Computed values

We ran r2SCAN meta-GGA on tetragonal Tl₂Sr₂CuO₆ (space group I4/mmm) and found that its magnetic moment is 0.00 μB per formula unit.